Computed values

| Formula | Space group | Method | Result |
|---|---|---|---|
| HfTi₂Pd₄Sb₄ | I-42m | DFT (r2SCAN) | electron effective mass in the ab plane 2.6 mₑ; effective electron mass in the c direction 0.86 mₑ |
| Sr₃Pu₂HfAs₆ | C2/m | r²SCAN+rVV10 | me* at 3° from a 11 mₑ; electron effective mass along the b axis 12 mₑ; electron effective mass me* at 3° from the (001) normal 22 mₑ |
| C8H22N8NiO10 | P-1 | r²SCAN+rVV10 | electron effective mass me* (5° off the b-axis) 9.5 mₑ |
| Rb₄La₃USe₈ | R-3m | r²SCAN+rVV10 | electron effective mass in the ab plane 0.67 mₑ; effective electron mass in the c direction 0.77 mₑ |
| Rb₂CuTaSe₄ | Fddd | r²SCAN+rVV10 | effective mass of electrons along the crystallographic a axis 1.1 mₑ; electron effective mass along the b axis 3.2 mₑ; effective electron mass in the c direction 16 mₑ |
| Fr₂NaAsO₄ | P2₁/m | DFT (r2SCAN) | electron effective mass at 13° from [10−1] 0.33 mₑ; electron mass transverse to that direction 0.35 mₑ |
| C₂H₂BClF₃N | P-1 | r²SCAN+rVV10 | me* at 7° from a 8.8 mₑ; electron effective mass me* at 8° from c 26 mₑ |
| SrCo₆O₁₁ | P6₃/mmc | r²SCAN+U | effective electron mass in the c direction 24 mₑ |
| BaS₃O₉ | P2₁ | DFT (r2SCAN) | electron effective mass along the b axis 8.8 mₑ; me* along [101] 13 mₑ |
| FrNdCdSe₃ | Cmcm | r²SCAN+rVV10 | effective electron mass in the c direction 0.26 mₑ; effective mass of electrons along the crystallographic a axis 0.27 mₑ; electron effective mass along the b axis 0.34 mₑ |
| Zr(HPO₃)₂ | P-3m1 | r²SCAN+rVV10 | electron effective mass in the ab plane 0.86 mₑ; effective electron mass in the c direction 4.0 mₑ |
| Na3Tm2BiSe6 | C2/m | r²SCAN+rVV10 | electron effective mass at 7° from [101] 0.61 mₑ; electron effective mass along the b axis 0.71 mₑ; electron effective mass at 8° from [10−1] 1.0 mₑ |
| Re2OF8 | C2/m | r²SCAN+rVV10 | electron effective mass along the b axis 9.1 mₑ; me* at 13° from a 19 mₑ; electron effective mass me* at 13° from the (001) normal 45 mₑ |
| YInO₃ | R-3c | DFT (r2SCAN) | electron effective mass in the ab plane 0.52 mₑ; effective electron mass in the c direction 0.35 mₑ |
| Cd(XeF₂)(BF₄)₂ | P2₁/c | r²SCAN+rVV10 | electron effective mass along the b axis 1.5 mₑ; effective electron mass in the c direction 3.1 mₑ |
| CaWN₃ | C2/m | DFT (r2SCAN) | me* at 13° from a 0.59 mₑ; electron effective mass along the b axis 0.75 mₑ; electron effective mass me* at 13° from the (001) normal 2.4 mₑ |
| LiCaNpN₃ | P2₁/m | DFT (r2SCAN) | electron effective mass along the b axis 4.7 mₑ; electron effective mass me* at 4° from the (001) normal 29 mₑ; me* at 4° from a 44 mₑ |
| C₁₈H₁₄BrNO₂ | P-1 | r²SCAN+rVV10 | electron effective mass me* at 13° from c 1.9 mₑ; electron effective mass me* (19° off the b-axis) 10 mₑ; electron effective mass m* along a direction tilted 6° from the reciprocal axis a* 22 mₑ |
| K2TcF6 | P-3m1 | DFT (r2SCAN) | electron effective mass in the ab plane 20 mₑ |
| Rb₃Ac₂NpSe₆ | C2/m | r²SCAN+rVV10 | electron effective mass m* along a direction tilted 7° from the reciprocal axis a* 0.51 mₑ; electron effective mass along the b axis 0.67 mₑ; electron effective mass me* at 7° from c 0.71 mₑ |
| C₁₄H₁₁N₃S | C2 | r²SCAN+rVV10 | electron effective mass along the b axis 3.6 mₑ; me* at 2° from a 4.0 mₑ; electron effective mass me* at 2° from the (001) normal 18 mₑ |
| Tl2FeP2O6 | C2/m | r²SCAN+U | me* at 3° from a 2.1 mₑ; electron effective mass along the b axis 3.8 mₑ; electron effective mass me* at 3° from the (001) normal 5.8 mₑ |
| C8H8BrNO | P-1 | r²SCAN+rVV10 | effective mass of electrons (20° from the normal to the a–c plane) 6.3 mₑ; electron effective mass at 17° from [1−11] 12 mₑ; electron effective mass at 21° from [1−1−1] 14 mₑ |
| ordered W₀.₇₅Mo₀.₂₅Se₀.₅S₁.₅ | P-6m2 | r²SCAN+rVV10 | electron effective mass in the ab plane 0.45 mₑ |